Computed values

crystal  space group  method  result
BaSrZn$_{2}$  Pmc2$_{1}$  r2SCAN  shortest Zn–Zn distance 2.51 Å; minimum Sr–Zn interatomic distance 3.30 Å; minimum Ba–Zn interatomic distance 3.40 Å
Sb$_{2}$Si$_{2}$Ti$_{5}$  Cmce  r2SCAN  shortest Si–Si distance 2.45 Å; minimum Ti–Si interatomic distance 2.58 Å; minimum Ti–Sb interatomic distance 2.79 Å
Au$_{6}$GaGe$_{2}$  C2/m  r2SCAN  minimum Au–Ge interatomic distance 2.59 Å; minimum Au–Ga interatomic distance 2.62 Å
EuCm$_{3}$V$_{4}$O$_{16}$  C222  r2SCAN  minimum V–O interatomic distance 1.71 Å; minimum Eu–O interatomic distance 2.37 Å; Cm–O nearest-neighbor distance 2.38 Å
Cl$_{6}$MnSrTl$_{2}$  R$\bar{3}$  r2SCAN+U+rVV10  minimum Mn–Cl interatomic distance 2.53 Å; minimum Sr–Cl interatomic distance 2.84 Å; minimum Tl–Cl interatomic distance 3.19 Å
Fr2PuO4  I4/mmm  r2SCAN  minimum Pu–O interatomic distance 1.87 Å; minimum Fr–O interatomic distance 3.16 Å
AlBa$_{2}$Ni$_{2}$  C2/c  r2SCAN  minimum Ni–Al interatomic distance 2.42 Å; minimum Ba–Ni interatomic distance 3.23 Å
Sr4In5Sn6  Cmc21  r2SCAN  shortest Sn–Sn distance 2.89 Å; minimum In–Sn interatomic distance 2.92 Å; minimum Sr–Sn interatomic distance 3.33 Å